DFT results

When SrY2Zr6N9 (P-31m) is calculated with DFT-r2SCAN, the conventional cell volume is 234.5 Å³ and the number of atoms in the cell is 18.
We ran DFT-r2SCAN on Nb2GeC MAX phase (P63/mmc) and found that its conventional cell volume is 114.8 Å³ and its number of formula units Z is 2.
We ran vdW-DF-cx on AlZr2Sb3 (P-4m2) and found that its conventional cell volume (6 atoms) is 133.3 Å³.
When CdLi2SiO4 (C2221) is calculated with DFT-PBE, the conventional cell volume (Z = 4) is 386.9 Å³.
We ran MS1 on GaAl2BAs4 (Pmm2) and found that its conventional cell volume (8 atoms) is 165.0 Å³ and its volume per atom is 20.62 Å³.
When TaSc2AsO8 (Cmmm) is calculated with DFT-r2SCAN, the conventional cell volume is 268.5 Å³ and the number of atoms in the cell is 24.
We ran DFT-PBE on TaLiO3 (C2/c) and found that its conventional cell volume (40 atoms) is 496.0 Å³.
When Ni4MgO8 (R-3m) is calculated with r2SCAN+U, the conventional cell volume (hexagonal axes, 39 atoms) is 400.9 Å³.
We ran GFN1-xTB (tight binding) on Ni6PtRuSi8 (Pm) (remark: doubtful: it relaxed to a cell whose proportions differ from the given one's by over 8%) and found that its conventional cell volume is 229.4 Å³ and its number of atoms in the cell is 16.
When θ-Fe4Al13 (C2/m) is calculated with DFT-r2SCAN, the conventional cell volume (102 atoms) is 1437 Å³.
We ran DFT-PBEsol on Al4InN5 (R-3m) and found that its conventional cell volume (hexagonal axes) is 273.8 Å³ and its number of formula units Z is 3.
We ran MEAM (force field) on FeCoNi3 (R3m) and found that its conventional cell volume (hexagonal axes) is 167.6 Å³ and its number of formula units Z is 3.
We ran AM05 on ZrSc2Mg2 (I4/mmm) and found that its conventional cell volume is 228.7 Å³ and its number of atoms in the cell is 10.
When HoCrB3C (Pbam) is calculated with DFT-PBE, the conventional cell volume is 224.6 Å³ and the number of atoms in the cell is 24.
We ran DFT-r2SCAN on Th3NiSi (Pmc21) and found that its conventional cell volume (Z = 2) is 247.4 Å³.
We ran DFT-r2SCAN on AlScO3 (R3m) and found that its conventional cell volume (hexagonal axes) is 156.1 Å³, its number of formula units Z is 3 and its volume per atom is 10.41 Å³.